{"formula": "C3H10CdCl2O2S", "sg": "Pna2_1", "xc": "r2SCAN+rVV10", "⟨q_Bader⟩(Cd) [e]": 1.27, "⟨q_Bader⟩(H) [e]": 0.13, "⟨q_Bader⟩(C) [e]": 0.02, "⟨q_Bader⟩(O) [e]": -1.25, "⟨q_Bader⟩(S) [e]": 1.23, "⟨q_Bader⟩(Cl) [e]": -0.67}
{"formula": "Y3AgAl3Ge2", "sg": "P-62m", "xc": "HSE06", "enthalpy of formation [eV/atom]": -0.70}
{"formula": "Cs2Mn3S4", "sg": "Ibam", "case": "at 300 K", "xc": "r2SCAN+rVV10", "phonon frequency below which 50% of the heat is carried for a grain size of 100 nm [1/cm]": 47, "phonon frequency below which 90% of the heat is carried for a grain size of 100 nm [1/cm]": 145}
{"formula": "TiMo3Se5Te3", "sg": "Cm", "case": "under biaxial strain of +0.75% in the (100) plane", "xc": "rev-vdW-DF2", "V/N [Å^3/atom]": 22.8}
{"formula": "Ag2SiSeTe2", "sg": "Cmc2_1", "xc": "r²SCAN", "directional harmonic mean hole mass ⟨1/mh*⟩⁻¹ [m0]": 0.594}
{"formula": "Pd12ZnBi3", "sg": "P4/mmm", "xc": "r²SCAN", "DOS at the Fermi level (SOC included) [per eV per atom]": 0.28}
{"formula": "SrZnPF", "sg": "P4/nmm", "case": "300 K", "xc": "r²SCAN", "phonon frequency below which 50% of the heat is carried for a grain size of 100 nm [1/cm]": 76, "phonon frequency below which 90% of the heat is carried for a grain size of 100 nm [1/cm]": 164}
{"formula": "L10 PdZn", "xc": "r²SCAN", "enthalpy of formation [eV/atom]": -0.59}
{"formula": "Bi5Ru2O12", "sg": "C2/m", "xc": "r²SCAN", "valence-band separation Ev1 − Ev2 within the VBM spin channel [eV]": 0.00}
{"formula": "Pd3GaSn", "sg": "P2_1/m", "xc": "r²SCAN", "N_4d(EF) of Pd in states/(eV·Pd atom)": 0.18, "N_4s(EF) of Ga in states/(eV·Ga atom)": 0.080, "N_4p(EF) of Ga in states/(eV·Ga atom)": 0.25, "N_5s(EF) of Sn in states/(eV·Sn atom)": 0.095, "N_5p(EF) of Sn in states/(eV·Sn atom)": 0.30}
{"formula": "HgCd2Te3", "sg": "Cc", "case": "300 K", "xc": "r2SCAN+rVV10", "frequency at which the normalised accumulated lattice thermal conductivity reaches 50% [1/cm]": 16, "frequency at which the normalised accumulated lattice thermal conductivity reaches 90% [1/cm]": 70}
{"formula": "rubidium molybdenyl iodate", "sg": "Pna2_1", "case": "Ta(Mo)", "xc": "r2SCAN with HSE06 band edges", "0–0 transition energy for electron capture starting from charge state 0 [eV]": 2.28, "relaxation energy for electron capture in charge state 0 [eV]": 1.18, "average phonon energy for electron capture in charge state 0 [meV]": 52, "lower bound on the Huang–Rhys factor S for electron capture in charge state 0": 22.6, "classical barrier for nonradiative electron capture in the 0 charge state [eV]": 0.26, "luminescence peak if a centre of charge 0 captures an electron radiatively [eV]": 1.10}